Compound  Symmetry  Method  Result
KY2NbO6  C2/m  r2SCAN+rVV10+SOC  cell volume (40 atoms) 551.1 Å³
Sc3MgH6  P-3m1  DFT-r2SCAN  unit cell volume (20 atoms) 209.4 Å³; volume per atom 10.47 Å³